Simulation summary

- BaVN3 [Cmcm]: N12 cell volume 305.9 Å³, number of formula units Z 4
- Y$_{2}$PtAg [Fm-3m]: DFT-r2SCAN unit cell volume 355.4 Å³, number of formula units Z 4, volume per atom 22.21 Å³
- tetragonal perovskite barium titanate: DFT-PBEsol conventional cell volume 63.77 Å³, number of atoms in the cell 5
- α′-Ag$_{3}$In: DFT-PBEsol unit-cell volume (Z = 1) 70.96 Å³, volume per atom 17.74 Å³
- ZrAu [P4/nmm]: DFT-PBEsol volume of the unit cell 77.38 Å³, number of formula units Z 2, volume per atom 19.34 Å³
- Sc2Sn3N4 [R3m]: r²SCAN+rVV10 cell volume V (hexagonal axes) 408.5 Å³, number of atoms in the cell 27
- Na3BrI2 [P-3m1]: DFT-PBE unit cell volume 193.9 Å³, number of atoms in the cell 6
- Rh$_{4}$AuMg$_{3}$ [I4$_{1}$/amd]: PET-OMAD-S (machine-learned potential) volume of the conventional unit cell 470.8 Å³, number of formula units Z 4, volume per atom 14.71 Å³
- VAu$_{3}$ [P4/nmm]: PET-OMAD-S (machine-learned potential) unit-cell volume (Z = 2) 128.1 Å³
- Nd$_{10}$OSe$_{14}$ [I4$_{1}$/acd]: RPBE cell volume V 5344 Å³, number of atoms in the cell 200
- ZnGeN2 [R-3m]: MACE-MPA-0 (machine-learned potential) volume of the conventional unit cell (hexagonal axes) 121.1 Å³, number of atoms in the cell 12
- ZrInAl2 [P4/mmm]: DFT-r2SCAN volume of the conventional unit cell 74.97 Å³, number of atoms in the cell 4, volume per atom 18.74 Å³
- K2NaBF6 [Fm-3m]: DFT-HSE06 unit-cell volume (Z = 4) 484.8 Å³
- La$_{2}$Pt$_{3}$GaSi$_{4}$ [P-4m2]: DFT-r2SCAN cell volume V 184.0 Å³, number of formula units Z 1
- In$_{7}$N$_{2}$P$_{5}$ [R3m]: DFT-PBEsol volume of the unit cell (hexagonal axes, Z = 3) 939.5 Å³
- ZrMg$_{2}$Ga [I4/mmm]: DFT-HSE06 unit cell volume 164.9 Å³, number of formula units Z 2